Simulation summary

At the r²SCAN level, monoclinic Ca₂ZnO₂Br₂ [C2/m] shows a lowest optical phonon at the zone centre (negative if imaginary) of 61.98 cm⁻¹, a mean electronic relative permittivity of 3.682 and a long-wavelength refractive index (mean over directions) of 1.919. At the r2SCAN+rVV10 level, the (001) face of tetragonal ordered Mg₀.₅Cd₀.₅Te [I4̄2d] (terminated by Cd (out of MgCd) over 2 Te, from the bulk band edges) shows a surface electron affinity of 3.58 eV. According to r2SCAN+rVV10, monoclinic Y₆Si₂BiTe₃ [C2/m] has an electrons per atom (filled shells, Y 4d) of 2.0, a band centre from the Fermi level (filled shells, Y 4d) of -2.83 eV, an electrons per atom (filled shells, Si 3p) of 3.3, a band centre from the Fermi level (filled shells, Si 3p) of -1.77 eV, an electrons per atom (filled shells, Bi 6s) of 1.6 and a band centre from the Fermi level (filled shells, Bi 6s) of -11.24 eV. According to r2SCAN with HSE06 band edges, interstitial Si in kyanite (Al2SiO5) [P-1] has a zero phonon line (electron capture at charge +3) of 4.24 eV, a relaxation energy (electron capture at charge +3) of 2.27 eV, an emission peak if radiative (electron capture at charge +3) of 1.97 eV and an emission width at 300 K (electron capture at charge +3) of 1.01 eV. Experimentally, Al on GaAs has a Schottky barrier for electrons of 0.8 eV (n-type) and a Schottky barrier for holes of 0.63 eV (298 K, vacuum-cleaved surface, capacitance intercept). At the r2SCAN with HSE06 band edges level, Al on GaAs(001) (remark: this method failed a lab check: a barrier's change between two contacts on one III–V crystal; this method failed a lab check: a barrier's change between two nitrides or other such compounds on Si or Ge) shows an electron barrier of 0.588 eV and a hole barrier of 0.637 eV. According to HSE06 + SOC, conduction electrons in orthorhombic calcium lanthanum gallium oxide CaLaGaO₄ [Pnma] has a highest power factor over relaxation time (300 K) of 2.8 ×10¹⁰ W/(m K² s), a highest power factor over relaxation time (600 K) of 7.8 ×10¹⁰ W/(m K² s) and a highest power factor over relaxation time (900 K) of 14 ×10¹⁰ W/(m K² s). At the r2SCAN+U level, Sr2NpO5 [C2/c] shows a sizes of spin moments (with spin-orbit coupling, Np) of 0.90 μB. According to PBEsol, monoclinic Y₂Ge₂O₇ (yttrium pyrogermanate) [C2/m] (under biaxial strain of -1% in the (001) plane) (remark: doubtful: two programs disagree under PBEsol) has a lowest optical phonon at the zone centre (negative if imaginary) of 19.64 cm⁻¹. According to r2SCAN+rVV10, monoclinic yttrium bismuth telluride Y₆Bi₅Te [C2/m] has a plasma frequency of 2.94 eV, a rms Fermi velocity of 7.05 ×10⁵ m/s, a resistivity times mean free path of 40.6 ×10⁻¹⁶ Ω m², a lowest plasma frequency of 2.89 eV, a highest plasma frequency of 3.01 eV and a resistivity times mean free path along best axis of 38.4 ×10⁻¹⁶ Ω m². According to r2SCAN+rVV10 with HSE06 band edges, orthorhombic RuSb₂(010) deposited on hexagonal MoSe₂(0001) has a valence offset (film less substrate) of -0.03 eV and a conduction offset (film less substrate) of -0.91 eV. At the r2SCAN+U level, ScGa2MoO6 [C2/c] shows an elastic constant (C46) of 8.9 GPa. At the PBEsol level, the (101) surface of MnCo3Al2 [P4/mmm] (10.7 Å film) shows a work function of 4.25 eV. At the r2SCAN + SOC level, tetragonal thallium mercury tin selenide Tl₂HgSnSe₄ [I4̄2m] (remark: The undoped crystal's own electrons and holes change the coefficient by 10 μV/K or more up to 10¹⁹ per cm³ at 900 K, and the second set's often at heavier doping and lower temperature too. Those values hang on the gap, and on giving electrons and holes the same relaxation time. r2SCAN usually makes a gap too narrow. HSE06 gives these bands a gap of 0.91 eV) shows a undoped Seebeck coefficient (600 K) of -139 μV/K and a undoped Seebeck coefficient (900 K) of -138 μV/K. According to r²SCAN, L10 TiGa [P4/mmm] has a highest phonon frequency of 331 cm-1, a mean phonon frequency of 195 cm-1, a Debye temperature of the mean phonon frequency of 375 K, a widest phonon gap of 0 cm-1, a zero point energy of 36.3 meV/atom and an isochoric specific heat at 298 K of 0.392 J/(g K). At the r2SCAN+rVV10 level, monoclinic NbF₅ (niobium pentafluoride) [C2/m] shows an electrons per atom (filled shells, Nb 4d) of 2.2, a band centre from the valence band top (filled shells, Nb 4d) of -2.89 eV, an electrons per atom (filled shells, F 2p) of 5.4 and a band centre from the valence band top (filled shells, F 2p) of -1.43 eV. At the r2SCAN+U+rVV10 level, monoclinic MoOF₃ (molybdenum oxytrifluoride) [Cm] shows a bulk modulus of 57 GPa.